Computed values

Calculations on Ga₃Pt₄TiSr₂ (P4̄m2) with GGA-PBEsol yield a unit cell volume (10 atoms) of 192.4 Å³.
Calculations on MnLaN₂ (C2) with r²SCAN yield a conventional cell volume (Z = 6) of 356.4 Å³.
With r²SCAN, we obtain for Zn₂Au₅CuY₈ (I4/mmm) a unit cell volume of 725.1 Å³, a number of formula units Z of 2 and a volume per atom of 22.66 Å³.
With SevenNet-l3i5 (machine-learned potential), we obtain for Zn₃AgRh₂ (P4/mmm) a conventional cell volume of 88.56 Å³, a number of formula units Z of 1 and a volume per atom of 14.76 Å³.
With MACE-MPA-0 (machine-learned potential), we obtain for Pt₃Ni₂PdFeMn (Amm2) a cell volume (16 atoms) of 222.6 Å³.
Calculations on Cd₃MgO₄ (P3m1) with SevenNet-0 (machine-learned potential) yield a unit cell volume of 126.6 Å³ and a number of atoms in the cell of 8.
Calculations on W₂LaAs₅ (P1̄) with r2SCAN+rVV10 yield a cell volume V of 336.2 Å³ and a number of formula units Z of 2.
Calculations on FrCsPtH2 (P4/mmm) with HSE06 yield a volume of the conventional unit cell (10 atoms) of 277.3 Å³.
With r²SCAN, we obtain for WCo2ZnAl4 (I4/mmm) a volume of the unit cell of 207.4 Å³ and a number of atoms in the cell of 16.
With r2SCAN+rVV10, we obtain for Cd8Te7S (P-42m) a unit cell volume of 532.2 Å³ and a number of formula units Z of 1.
Calculations on Pd₂SrSb (Pnma) with r²SCAN yield a volume of the unit cell (16 atoms) of 360.8 Å³.
With GGA-PBEsol, we obtain for AGS (C2/m) (remark: doubtful: it relaxed to a cell whose proportions differ from the given one's by over 8%) a volume of the conventional unit cell (Z = 2) of 159.8 Å³.
Calculations on VSr₂O₃Cl (P4/nmm) with r2SCAN+rVV10 yield a volume of the conventional unit cell of 216.7 Å³ and a number of atoms in the cell of 14.
With PET-OMAD-S (machine-learned potential), we obtain for lead(II) telluride (P6̄m2) a volume of the unit cell of 67.62 Å³ and a number of atoms in the cell of 2.
With r²SCAN, we obtain for Ta₆LiO₆ (P4/mmm) a unit cell volume (Z = 1) of 152.9 Å³.
With r²SCAN, we obtain for Al₅Cu (P3̄m1) a unit cell volume of 90.66 Å³ and a number of atoms in the cell of 6.
With SevenNet-0 (machine-learned potential), we obtain for InTaO₂ (P6̄m2) a cell volume V (4 atoms) of 60.48 Å³ and a volume per atom of 15.12 Å³.
With GGA-PBE, we obtain for δ-WN (P-6m2) a unit cell volume of 20.64 Å³ and a number of formula units Z of 1.
With PET-OMat-S+D3(BJ) (machine-learned potential), we obtain for Sb₃InSe₂S₂Te₂ (Cm) a unit cell volume of 532.0 Å³, a number of formula units Z of 2 and a volume per atom of 26.60 Å³.
Calculations on Pb7S6Te (R-3m) with GGA-PBEsol yield a cell volume V (hexagonal axes, Z = 3) of 1118 Å³.
With PBE+D3, we obtain for AlBNSb (P6̄m2) a conventional cell volume of 68.59 Å³, a number of atoms in the cell of 4 and a volume per atom of 17.15 Å³.
With r²SCAN, we obtain for Nb7Ir22Zn7 (Pmmm) a cell volume of 524.2 Å³ and a number of atoms in the cell of 36.
Calculations on Al₆AuSr (P4/mmm) with HSE06 yield a cell volume (8 atoms) of 163.3 Å³.
Calculations on Hg₃Bi₂S₂Cl₈ (C2/m) with GGA-PBEsol yield a unit cell volume of 792.3 Å³ and a number of atoms in the cell of 30.
Calculations on Ga₂CdZr (P4/mmm) with MS-PBEl yield a unit-cell volume (4 atoms) of 73.07 Å³ and a volume per atom of 18.27 Å³.
With MACE-MPA-0 (machine-learned potential), we obtain for La8O8Te3S (P4/mmm) a cell volume of 433.3 Å³ and a number of atoms in the cell of 20.
Calculations on Ti₃ScAs₂ (I4mm) with r²SCAN yield a unit-cell volume of 202.6 Å³ and a number of formula units Z of 2.
With RPBE, we obtain for PrH2 (Fm-3m) a volume of the conventional unit cell (Z = 4) of 176.0 Å³.
Calculations on Ag2InF5 (Immm) with GGA-PBEsol yield a unit cell volume (16 atoms) of 234.9 Å³.
Calculations on Cu₂PtPd₅ (I4/mmm) with HSE06 yield a conventional cell volume (16 atoms) of 227.6 Å³ and a volume per atom of 14.22 Å³.
Calculations on Al₄Pt (Ccce) with PET-OMat-S (machine-learned potential) yield a unit cell volume (Z = 4) of 356.9 Å³.
With PET-OMat-S (machine-learned potential), we obtain for In₄AuAg (P4/mmm) a unit cell volume of 151.3 Å³ and a number of atoms in the cell of 6.